{"compound": "V2Mn3Al", "space_group": "P4/mmm, No. 123", "method": "MACE-MPA-0 (machine-learned potential)", "cell volume [Å³]": 73.50, "number of atoms in the cell": 6}
{"compound": "LiSr2Pt2Al", "space_group": "Ibam, No. 72", "method": "r²SCAN", "cell volume (24 atoms) [Å³]": 555.1}
{"compound": "HfZr3Se8", "space_group": "Pmm2, No. 25", "method": "GGA-PBE", "cell volume [Å³]": 290.1, "number of formula units Z": 1}
{"compound": "pyrochlore La2Ti2O7", "method": "PET-MAD-S 1.6 (machine-learned potential)", "cell volume [Å³]": 1132, "number of atoms in the cell": 88}
{"compound": "Cu5InSe4", "space_group": "Pmc2_1, No. 26", "method": "r2SCAN+rVV10", "cell volume (20 atoms) [Å³]": 388.6}
{"compound": "In2PAs", "space_group": "P3m1, No. 156", "method": "GGA-PBEsol", "cell volume [Å³]": 107.1, "number of atoms in the cell": 4}
{"compound": "CdSnAsSb", "space_group": "Cm, No. 8", "method": "HSE", "cell volume [Å³]": 253.6, "number of formula units Z": 2}
{"compound": "K2SnGeCl6", "space_group": "Pm, No. 6", "method": "r²SCAN", "cell volume (10 atoms) [Å³]": 300.5}
{"compound": "LaTi3O6", "space_group": "P-1, No. 2", "method": "r2SCAN+U", "cell volume (40 atoms) [Å³]": 460.4, "volume per atom [Å³]": 11.51}
{"compound": "KRuO3", "space_group": "R-3, No. 148", "method": "GGA-PBE", "cell volume (hexagonal axes, 30 atoms) [Å³]": 451.8, "volume per atom [Å³]": 15.06}
{"compound": "CuGeAsS", "space_group": "R3m, No. 160", "method": "GGA-PBEsol", "cell volume (hexagonal axes, 12 atoms) [Å³]": 236.6}
{"compound": "Cd2SnZnO4", "space_group": "Imm2, No. 44", "method": "GGA-PBEsol", "cell volume (16 atoms) [Å³]": 257.9, "volume per atom [Å³]": 16.12}
{"compound": "PtZnAu2", "space_group": "I4/mmm, No. 139", "method": "PET-OMAD-S (machine-learned potential)", "cell volume (Z = 4) [Å³]": 250.2}
{"compound": "K2PbS2O8", "space_group": "R-3m, No. 166", "method": "MACE-MPA-0 (machine-learned potential)", "cell volume (hexagonal axes, Z = 3) [Å³]": 587.2}
{"compound": "V5Pt7", "space_group": "C2/m, No. 12", "method": "GGA-PBEsol", "cell volume [Å³]": 336.1, "number of atoms in the cell": 24, "volume per atom [Å³]": 14.00}
{"compound": "YMgB5O10", "space_group": "P21/c", "method": "r²SCAN", "cell volume [Å³]": 603.8, "number of formula units Z": 4}
{"compound": "CGe13Si2", "space_group": "P3m1, No. 156", "method": "r²SCAN", "cell volume [Å³]": 337.7, "number of formula units Z": 1, "volume per atom [Å³]": 21.11}
{"compound": "MgHfAgZn", "space_group": "F-43m, No. 216", "method": "PET-OMat-S (machine-learned potential)", "cell volume (16 atoms) [Å³]": 292.5}
{"compound": "IrCo2Cu2Al", "space_group": "Imm2, No. 44", "method": "r²SCAN", "cell volume [Å³]": 150.1, "number of formula units Z": 2, "volume per atom [Å³]": 12.51}
{"compound": "LaGa2Sb", "space_group": "P4/mmm, No. 123", "method": "r²SCAN", "cell volume (Z = 1) [Å³]": 96.96, "volume per atom [Å³]": 24.24}
{"compound": "δ′-NbN", "space_group": "P63/mmc", "method": "RPBE", "cell volume [Å³]": 43.45, "number of formula units Z": 2}
{"compound": "Cu3AsTe4", "space_group": "I-42m", "method": "GGA-PBEsol", "cell volume [Å³]": 413.6, "number of formula units Z": 2, "volume per atom [Å³]": 25.85}
{"compound": "Ta2WC3", "space_group": "C2/m, No. 12", "method": "GGA-PBEsol", "cell volume (24 atoms) [Å³]": 256.7, "volume per atom [Å³]": 10.69}
{"compound": "Hf2N2Se", "space_group": "P6_3/mmc, No. 194", "method": "GGA-PBEsol", "cell volume (Z = 2) [Å³]": 146.4}